{"compound": "NaAlO₂ (sodium aluminum oxide)", "space_group": "P4₁2₁2", "method": "HSE06", "high-frequency dielectric constant ε∞": 2.41, "RI": 1.55, "birefringence Δn": 0.012, "R (below Eg)": 0.047, "electronic polarizability [Å³ per formula unit]": 3.80, "experiment": "NaAlO2 (Pna21): refractive index 1.566 (at 589 nm)"}
{"compound": "In7P6As", "space_group": "Cm", "system": "Sb substituting for P (site 6 of 6), 5.56% Sb", "method": "r2SCAN", "calculated largest energy gap near the Fermi level [eV]": 0.787, "calculated electronic gap between occupied and empty levels [eV]": 0.787}
{"compound": "amorphous Si10Te90 oxide", "method": "r2SCAN+rVV10", "remark": "a learned potential made the glass", "cv (harmonic, 500 K) [J g⁻¹ K⁻¹]": 0.447, "cv (harmonic, 600 K) [J g⁻¹ K⁻¹]": 0.461}
{"compound": "HgBeTe₂ (mercury beryllium telluride)", "space_group": "I4̄2d", "system": "mobile electrons", "method": "HSE06 + spin-orbit coupling", "S at carrier concentration 1e+18 cm⁻³ and T = 900 K [μV K⁻¹]": -664, "S at carrier concentration 1e+19 cm⁻³ and T = 900 K [μV K⁻¹]": -466, "S at carrier concentration 1e+20 cm⁻³ and T = 900 K [μV K⁻¹]": -274, "S at carrier concentration 1e+21 cm⁻³ and T = 900 K [μV K⁻¹]": -109}
{"compound": "Mg4In5Bi2", "space_group": "P-1", "method": "r2SCAN", "DOS at EF with SOC [per eV per atom]": 0.40}
{"compound": "stannite Cu₂CdGeSe₄", "method": "derived from HSE06, and from the study of doping limits (r2SCAN+rVV10, against HSE06's band edges)", "energy span from the hole-doping limit to the electron-doping limit [eV]": 0.60}
{"compound": "Hg(ClO₃)(OH)", "space_group": "Pbcm", "method": "r2SCAN+rVV10", "effective mass of electrons along the crystallographic c axis [mₑ]": 0.56, "electron effective mass along the b axis [mₑ]": 1.5, "me* along a [mₑ]": 4.3}
{"compound": "tellurobismuthite (Bi₂Te₃)", "method": "HSE06 + spin-orbit coupling", "thermopower S (undoped, a direction, 600 K) [μV K⁻¹]": -16, "intrinsic c-axis thermopower at room temperature [μV K⁻¹]": 283, "intrinsic c-axis thermopower at 600 K [μV K⁻¹]": 232, "intrinsic c-axis thermopower at 900 K [μV K⁻¹]": 196}
{"compound": "K2AgPdF6", "space_group": "Fm-3m", "method": "r2SCAN", "EFG tensor eigenvalue Vzz for K [×10²¹ V/m²]": 0.00, "EFG tensor eigenvalue Vzz for Ag [×10²¹ V/m²]": 0.00, "EFG tensor eigenvalue Vzz for Pd [×10²¹ V/m²]": 0.00, "EFG tensor eigenvalue Vzz for F [×10²¹ V/m²]": 14.9, "F quadrupolar asymmetry parameter ηQ": 0.00}
{"compound": "Pr₃EuAl₄O₁₂ (praseodymium europium aluminum oxide)", "space_group": "C2", "method": "r2SCAN", "ΔE_hull [meV atom⁻¹]": 7, "density ρ [g cm⁻³]": 6.81, "net magnetic moment excluding Pr 4f moments [μB per formula unit]": 6}
{"compound": "MgCd3Zn2Se6", "space_group": "Cm", "system": "-1% biaxial strain in the (001) plane", "method": "PET-OMat-S (machine-learned potential)", "strain energy [meV atom⁻¹]": 1.210, "mean in-plane stress σ∥ (positive = tensile) [GPa]": -0.708}
{"compound": "Ti₁₂Al₃Ge (titanium aluminum germanide)", "space_group": "Pmmm", "method": "r2SCAN", "EFG tensor eigenvalue Vzz for Ge [×10²¹ V/m²]": -1.21, "Ge quadrupolar asymmetry parameter ηQ": 0.18, "magnitude of the Ge quadrupole coupling constant [MHz]": 5.73, "maximum germanium nuclear quadrupole resonance (NQR) frequency [MHz]": 0.952}
{"compound": "KMgP₃O₉", "space_group": "P6̄c2", "system": "interstitial potassium (Kᵢ), at the allowed chemical potentials that minimize its formation energy", "method": "r2SCAN with HSE06 band edges", "remark": "further charges may be stable", "defect formation energy at the valence band maximum (q = +1) [eV]": -2.21}
{"compound": "ZnSnAsP", "space_group": "I2₁2₁2₁", "system": "+2.4% strain applied along the [100] axis", "method": "PBEsol", "volume [A^3/atom]": 23.8}
{"compound": "AuPS₂", "space_group": "Pm", "method": "r2SCAN+rVV10", "nearest-neighbour P–S distance [Å]": 2.00, "nearest-neighbour Au–P distance [Å]": 2.26}
{"compound": "CsLiTeSe", "space_group": "P3m1", "method": "rSCAN", "hole eff. mass (directional harmonic avg.) [mₑ]": 1.175}
{"compound": "intermetallic BaYGa₂", "space_group": "P4/mmm", "method": "r2SCAN", "orbital-resolved DOS at EF for Ba 5d (eV⁻¹ per Ba atom)": 0.51, "orbital-resolved DOS at EF for Y 4d (eV⁻¹ per Y atom)": 0.68, "orbital-resolved DOS at EF for Ga 4s (eV⁻¹ per Ga atom)": 0.064, "orbital-resolved DOS at EF for Ga 4p (eV⁻¹ per Ga atom)": 0.47}
{"compound": "Ba2LaAuO6", "space_group": "Fm-3m", "method": "r2SCAN", "number of electrons in occupied 5d states per Au atom": 8.1, "VBM-referenced center of mass of the occupied Au 5d partial DOS [eV]": -4.98, "number of electrons in occupied 2p states per O atom": 5.0, "VBM-referenced center of mass of the occupied O 2p partial DOS [eV]": -1.49}
{"compound": "IrBrCl₃", "space_group": "Cc", "method": "r2SCAN+rVV10", "Drude plasma frequency [eV]": 0.36, "√⟨v_F²⟩ [×10⁵ m/s]": 0.71, "ρ0λ product [×10⁻¹⁶ Ω m²]": 337, "ħω_p,min [eV]": 0.29, "ωp,max [eV]": 0.43, "figure of merit ρλ along the optimal transport axis [×10⁻¹⁶ Ω m²]": 273}
{"compound": "LaYGaAl", "space_group": "F-43m", "method": "r2SCAN+D3(BJ)", "density of states N(E) averaged over approximately EF ± 0.2 eV [states/eV per atom]": 0.373, "Fermi velocity averaged over the Fermi surface [10⁵ m/s]": 5.441}
{"compound": "CsTl₂YI₆ (cesium thallium yttrium iodide)", "space_group": "R3", "method": "r2SCAN+rVV10", "mean atoms-in-molecules (AIM) charge on Cs [e]": 0.84, "mean atoms-in-molecules (AIM) charge on Tl [e]": 0.60, "mean atoms-in-molecules (AIM) charge on Y [e]": 1.99, "mean atoms-in-molecules (AIM) charge on I [e]": -0.67}
{"compound": "monoclinic ZrO₂", "space_group": "P2₁/c", "system": "defect pair of a missing oxygen atom and scandium replacing zirconium (v_O–Sc_Zr)", "method": "r2SCAN", "remark": "at or just beyond a band edge in HSE06", "ε(-/2-) − Ev [eV]": 4.35}
{"compound": "C₈H₇BrClNO", "space_group": "P2₁/c", "method": "r2SCAN+rVV10", "average Bader volume per C atom [Å³]": 9.8, "average Bader volume per H atom [Å³]": 5.6, "average Bader volume per O atom [Å³]": 16.4, "average Bader volume per N atom [Å³]": 13.4, "average Bader volume per Br atom [Å³]": 36.4, "average Bader volume per Cl atom [Å³]": 29.6}
{"compound": "LaCoPdSi₂ (lanthanum cobalt palladium silicide)", "space_group": "I4̄m2", "method": "r2SCAN", "magnitude of the Co quadrupole coupling constant [MHz]": 17.4, "maximum cobalt nuclear quadrupole resonance (NQR) frequency [MHz]": 3.73, "EFG tensor eigenvalue Vzz for Pd [×10²¹ V/m²]": 0.09, "Pd quadrupolar asymmetry parameter ηQ": 0.24, "magnitude of the Pd quadrupole coupling constant [MHz]": 1.40, "maximum palladium nuclear quadrupole resonance (NQR) frequency [MHz]": 0.416}